Computed values

According to r²SCAN+rVV10, Tl2Sc2US6 (space group C2/m, #12) has an energy of formation of -1.63 eV/atom.
According to r2SCAN meta-GGA, Ca2HfO4 (space group C2/m, #12) has an energy of formation of -3.36 eV/atom.
At the r²SCAN+rVV10 level, MgRuB (space group P6222, #180) shows an energy of formation of -0.08 eV/atom.
According to vdW-DF3-opt1, HfPdIn2 (space group P4/mmm, #123) has an energy of formation of -0.38 eV/atom.
At the r2SCAN meta-GGA level, Ba4YNb3O12 (space group Im-3m, #229) shows an energy of formation of -3.23 eV/atom.
At the r²SCAN+rVV10 level, Ba38LaMoBi16O16 (space group I4/mmm, #139) shows an energy of formation of -1.88 eV/atom.
According to r2SCAN meta-GGA, TiGeSi (space group Cmcm) has an energy of formation of -0.47 eV/atom.
According to r²SCANh, Ba24AgN8F23 (space group P1) has an energy of formation of -2.76 eV/atom.
At the rev-vdW-DF2 level, ScAgTe2 (space group P-4m2, #115) shows an energy of formation of -0.74 eV/atom.
According to HSE06 hybrid DFT, GaScAl3N5 (space group P1) has an energy of formation of -1.30 eV/atom.
According to DFT-LDA, Ga2B4As3Sb3 (space group P3m1) has an energy of formation of 0.16 eV/atom.
According to HSE06 hybrid DFT, Pb2Sn3HgSe6 (space group Cm, #8) has an energy of formation of -0.42 eV/atom.
At the PET-MAD-S 1.6 (machine-learned potential) level, AuAlSeTe (space group I212121, #24) shows an energy of formation of -0.45 eV/atom.
According to r2SCAN meta-GGA, Ba5Cu2In (space group I4/mcm, #140) has an energy of formation of -0.14 eV/atom.
At the r2SCAN meta-GGA level, Ba3La2Y2O9 (space group R3, #146) shows an energy of formation of -3.39 eV/atom.
At the r2SCAN meta-GGA level, VMnFe4 (space group P2/c, #13) shows an energy of formation of 0.02 eV/atom.
At the DFT-LDA level, Zr2ZnN (space group C2/m) shows an energy of formation of -1.14 eV/atom.
According to r2SCAN meta-GGA, K3ScZr2S6 (space group C2/m) has an energy of formation of -1.84 eV/atom.
At the r²SCAN+U level, Na3InCr2O6 (space group C2/m, #12) shows an energy of formation of -2.13 eV/atom.
According to r²SCAN+rVV10, CsPmIn2Br6 (space group R3, #146) has an energy of formation of -1.52 eV/atom.
At the r²SCAN+rVV10 level, In2S3 (indium(III) sulfide) (space group Fddd, #70) shows an energy of formation of -0.75 eV/atom. Experiment gives In2S3 (SOL-A) a formation enthalpy of -85 kcal/mol, or -0.737 eV/atom (298 K).
At the mBEEF level, Ti3Mo3Ge2Si (space group P-62m, #189) shows an energy of formation of -0.53 eV/atom.
According to r2SCAN meta-GGA, Sr2Ni4GaGe3 (space group P-4m2, #115) has an energy of formation of -0.47 eV/atom.
According to r2SCAN meta-GGA, LaPdPtGa2 (space group P4/nmm, #129) has an energy of formation of -1.00 eV/atom.
According to r²SCAN+rVV10, W3SnSe4Te4 (space group Pmm2) has an energy of formation of -0.13 eV/atom.
According to GAM, Fe5CoNi (space group Cm, #8) has an energy of formation of -0.05 eV/atom.
According to r²SCAN+U+rVV10, NiMo2O7 (space group P-1, #2) has an energy of formation of -1.71 eV/atom.
At the revTPSS level, Mn5B6 (space group Cmmm, #65) shows an energy of formation of -0.52 eV/atom.
At the RPA@r²SCAN level, Ga3BN2As2 (space group Pm, #6) shows an energy of formation of -0.27 eV/atom.
At the r2SCAN meta-GGA level, Ba8La (space group I4/mmm, #139) shows an energy of formation of 0.05 eV/atom.
According to rev-vdW-DF2, Ta2GaCl6 (space group C2/m, #12) has an energy of formation of -1.19 eV/atom.
At the r2SCAN meta-GGA level, Ni6GeSb (space group P4/mmm) shows an energy of formation of -0.16 eV/atom.